DFT results

formula	symmetry	system	functional	remark	result
Mo3 Nb2	R-3m	at p = 4 GPa	PET-OMAD-S (machine-learned potential)	-	lowest optical phonon frequency at Γ (imaginary shown as negative) 193.5 cm⁻¹
P2 S3	Pmn2_1	-	optB88-vdW	-	lowest optical phonon frequency at Γ (imaginary shown as negative) 58.30 cm⁻¹
Ta3Mo3Al2C4	P-3m1	-	PBEsol	-	lowest optical phonon frequency at Γ (imaginary shown as negative) 54.96 cm⁻¹
Mo1 Ni3	P6_3/mmc	-	BEEF-vdW	-	lowest optical phonon frequency at Γ (imaginary shown as negative) 119.5 cm⁻¹
Al1 Cd1 Ga1 Na2 Te8 Zn3	P1	-	PBEsol	-	lowest optical phonon frequency at Γ (imaginary shown as negative) 28.05 cm⁻¹
Cu1 Te2 Y1	P-3m1	-	PET-MAD-S 1.6 (machine-learned potential)	-	lowest optical phonon frequency at Γ (imaginary shown as negative) -55.77 cm⁻¹
CaAuAs	P63mc	on the lattice of CaAuSb	PBEsol	-	lowest optical phonon frequency at Γ (imaginary shown as negative) 43.28 cm⁻¹
SnGeO4	Pmn21	-	PBEsol	-	lowest optical phonon frequency at Γ (imaginary shown as negative) 117.1 cm⁻¹; average κL at 300 K 19.80 W/m-K; lattice thermal conductivity (κxx + κyy + κzz)/3 at 300 K with one isotope per element 20.40 W/m-K
Al1 Ga5 In1 Sb7	R3m	-	PBEsol	-	lowest optical phonon frequency at Γ (imaginary shown as negative) 23.66 cm⁻¹
Rh1 Sn2	I4/mcm	biaxially strained by +2% in the (110) plane	PBEsol	-	lowest optical phonon frequency at Γ (imaginary shown as negative) 89.79 cm⁻¹
Ge2 Ir2 La1 Mg1	P-3m1	-	PBEsol	-	lowest optical phonon frequency at Γ (imaginary shown as negative) 81.38 cm⁻¹; phonon-limited basal-plane resistivity at 300 K 28.74 uOhm cm; c-axis ρe-ph at 300 K 41.86 uOhm cm; electron-phonon mass enhancement parameter λ 0.593; electronic MFP λe (T = 300 K) 4.350 nm
Hf1 In1 Rh1 Ru1	F-43m	-	SG4	-	lowest optical phonon frequency at Γ (imaginary shown as negative) 155.4 cm⁻¹
Os1 Sc2 Zn3	P4/mmm	-	HSE06	-	lowest optical phonon frequency at Γ (imaginary shown as negative) 71.05 cm⁻¹
Al1 Li8	I4/mmm	fixed Ag8Al cell	SevenNet-l3i5 (machine-learned potential)	-	lowest optical phonon frequency at Γ (imaginary shown as negative) 178.3 cm⁻¹
S2 Sc2 Se1	Immm	-	HSE06	-	lowest optical phonon frequency at Γ (imaginary shown as negative) 74.04 cm⁻¹
Rb4Na2PAs	P-6m2	-	r²SCAN	-	lowest optical phonon frequency at Γ (imaginary shown as negative) 47.27 cm⁻¹
ordered In0.25Ga0.75As	Pmm2	biaxially strained by -1% in the (010) plane	GFN1-xTB (tight binding)	-	lowest optical phonon frequency at Γ (imaginary shown as negative) 34.32 cm⁻¹
Mo5 Ta1 W4	P4/mmm	-	MACE-MPA-0 (machine-learned potential)	-	lowest optical phonon frequency at Γ (imaginary shown as negative) 55.61 cm⁻¹
Hf1 Ir1 Li1 Si1	F-43m	-	PET-MAD-S 1.6+D3(BJ) (machine-learned potential)	-	lowest optical phonon frequency at Γ (imaginary shown as negative) 164.7 cm⁻¹; average κL at 300 K 5.767 W/m-K; lattice thermal conductivity (κxx + κyy + κzz)/3 at 300 K with one isotope per element 5.837 W/m-K
Au2 Ca1 Ga2 Sr1	P-3m1	uniaxial strain ε = +0.75% along [1-100]	r²SCAN	-	lowest optical phonon frequency at Γ (imaginary shown as negative) 58.01 cm⁻¹
C2 Hf3 N2 Ti1	Pmm2	-	MACE-MPA-0 (machine-learned potential)	-	lowest optical phonon frequency at Γ (imaginary shown as negative) 110.5 cm⁻¹
Pd2 Pt1	Cmcm	uniaxial strain ε = -3% along [001]	EAM (force field)	-	lowest optical phonon frequency at Γ (imaginary shown as negative) 93.25 cm⁻¹
Ag2GaBO4	I-4	+0.75% biaxial strain in the (001) plane	r²SCAN	-	lowest optical phonon frequency at Γ (imaginary shown as negative) 64.60 cm⁻¹
Ag1 Ge1 Ni2	P4/mmm	-	PBEsol	-	lowest optical phonon frequency at Γ (imaginary shown as negative) 40.62 cm⁻¹
Nb2Co	I4/mcm	+3% biaxial strain in the (110) plane	r²SCAN	-	lowest optical phonon frequency at Γ (imaginary shown as negative) 124.0 cm⁻¹
Bi1 Lu2 N1	P4/nmm	fixed La2NBi cell	MACE-MPA-0 (machine-learned potential)	-	lowest optical phonon frequency at Γ (imaginary shown as negative) 31.28 cm⁻¹
Ba1 Cr1 O6 Sr1 Ta1	F-43m	at p = 6 GPa	r²SCAN	not the ground state	lowest optical phonon frequency at Γ (imaginary shown as negative) 83.81 cm⁻¹
Au1 Pt1 Ti1	P4/nmm	-	r²SCAN	-	lowest optical phonon frequency at Γ (imaginary shown as negative) 62.99 cm⁻¹
delafossite AgAlO2	R-3m	+3% shear, axes [0001] and [11-20]	SG4	-	lowest optical phonon frequency at Γ (imaginary shown as negative) 95.47 cm⁻¹; relative permittivity εr (electronic contribution, averaged over directions) 5.986; isotropically averaged refractive index n(λ → ∞) 2.446
I2 K1 Tl1	R3m	uniaxial strain ε = +3% along [11-20]	SG4	-	lowest optical phonon frequency at Γ (imaginary shown as negative) 38.58 cm⁻¹; relative permittivity εr (electronic contribution, averaged over directions) 4.034; isotropically averaged refractive index n(λ → ∞) 2.009
Mg1 Rh1 Zr2	P4mm	-	r²SCAN	-	lowest optical phonon frequency at Γ (imaginary shown as negative) 126.2 cm⁻¹
Ca1 Cd2 Sn2 Sr1	P3m1	fixed SrCaZn2Sn2 cell	PET-OMAD-S (machine-learned potential)	-	lowest optical phonon frequency at Γ (imaginary shown as negative) 81.92 cm⁻¹